Computed values

* ZrMnZn4 [F-43m]: PBEsol unit cell volume (24 atoms) 343.4 Å³
* Sn2Ge2Te7Se [P1]: HISS (remark: doubtful: it relaxed to a cell whose proportions differ from the given one's by over 8%) volume of the unit cell 430.4 Å³, number of formula units Z 1
* HfWC2 [P4/mmm]: PET-OMAD-S (machine-learned potential) conventional cell volume (4 atoms) 44.46 Å³
* NiTaF6 [Fm-3m]: r2SCAN+rVV10 volume of the unit cell (Z = 4) 508.0 Å³
* Sn3S2Te4 [P3m1]: rev-vdW-DF2 unit-cell volume 258.0 Å³, number of formula units Z 1, volume per atom 28.67 Å³
* TiIr2 [Cmcm]: SevenNet-0 (machine-learned potential) (remark: doubtful: it relaxed to a cell whose proportions differ from the given one's by over 8%) unit cell volume 176.2 Å³, number of atoms in the cell 12
* MgHf2In [C2/m]: r²SCAN volume of the unit cell 169.8 Å³, number of atoms in the cell 8
* Ba2Mn2SbPF2 [P4mm]: r²SCAN unit-cell volume 181.3 Å³, number of atoms in the cell 8
* C54 TiGe2 [Fddd]: r²SCAN conventional cell volume (Z = 8) 379.6 Å³, volume per atom 15.81 Å³
* Au4In3Ga4 [Immm]: r²SCAN cell volume V (Z = 2) 441.3 Å³, volume per atom 20.06 Å³
* Hf4Ge4H [R3m]: r²SCAN unit-cell volume (hexagonal axes) 483.0 Å³, number of formula units Z 3
* NiCu2Al [P2/m]: PBEsol volume of the conventional unit cell 46.95 Å³, number of atoms in the cell 4
* T-YNbO4: r²SCAN unit cell volume (24 atoms) 296.8 Å³
* SrHOCl [C2/m]: PBEsol volume of the unit cell 290.6 Å³, number of formula units Z 4
* BaPtIn2 [Cmcm]: r²SCAN volume of the unit cell (16 atoms) 433.0 Å³
* Ta2Pt2GaAl [R3m]: HSE06 cell volume (hexagonal axes) 326.7 Å³, number of atoms in the cell 18, volume per atom 18.15 Å³